Calculated properties

## Ca2TiMoO6 (#123)
DFT (PBEsol) results
cell volume (Z = 1): 116.3 Å³
volume per atom: 11.63 Å³

## tantalum molybdenum sulfide (TaMoS$_4$) (Pmmn)
PBE+D3(BJ) results
cell volume (12 atoms): 216.5 Å³

## Ga$_3$P$_2$As (Imm2)
DFT-LDA results
cell volume: 249.4 Å³
number of atoms in the cell: 12

## mercury barium iron oxide (HgBa$_2$FeO$_4$) (P4/mmm)
DFT (PBEsol) results
cell volume (8 atoms): 144.9 Å³

## gold indium tin oxide (AuInSnO$_4$) (Pmc2$_1$)
r2SCAN meta-GGA results
cell volume (14 atoms): 185.2 Å³
volume per atom: 13.23 Å³

## NaLiSe (F-43m)
DFT-LDA results
cell volume (12 atoms): 252.3 Å³
volume per atom: 21.02 Å³

## ordered Hf$_{0.5}$Ti$_{0.5}$NiW (Imm2)
r²SCAN+rVV10 results
cell volume (12 atoms): 182.5 Å³

## Cd$_6$TeS$_4$Se (Cm)
PET-OMat-S (machine-learned potential) results
cell volume: 679.9 Å³
number of atoms in the cell: 24

## NH$_4$At (P$\bar{4}$3m)
r²SCAN+D3(BJ) results
cell volume: 84.62 Å³
number of atoms in the cell: 6

## sodium zinc antimonide (NaZn$_4$Sb$_3$) (R$\bar{3}$m)
r2SCAN meta-GGA results
cell volume (hexagonal axes, 24 atoms): 590.6 Å³
volume per atom: 24.61 Å³

## rubidium tungsten chloride (RbW$_3$Cl$_9$) (P$\bar{3}$)
r²SCAN+U results
cell volume: 679.4 Å³
number of atoms in the cell: 26

## iron gallium nitride (Fe$_2$Ga$_3$N$_5$) (I$\bar{4}$m2)
r2SCAN meta-GGA results
cell volume (Z = 2): 225.6 Å³
volume per atom: 11.28 Å³

## intermetallic In$_3$Al (P$\bar{6}$m2)
SevenNet-l3i5 (machine-learned potential) results
cell volume: 100.0 Å³
number of formula units Z: 1
volume per atom: 25.01 Å³

## TaMnGa4Al2 (P4/mmm)
r2SCAN meta-GGA results
cell volume: 120.5 Å³
number of formula units Z: 1

## ordered LuSb0.75P0.25 (Pm-3m)
PET-MAD-S 1.6 (machine-learned potential) results
cell volume: 206.7 Å³
number of atoms in the cell: 8

## titanium cadmium silicide (Ti$_2$CdSi) (P4/mmm)
PET-OMAD-S (machine-learned potential) results
cell volume (4 atoms): 63.73 Å³